HSE06 with spin-orbit coupling predicts that Cs2SnGeBr6 [R3] has a minimum direct gap minus fundamental gap from HSE06 with spin-orbit coupling of 0.00 eV and a decrease in the HSE06 bandgap on including SOC of 0.24 eV.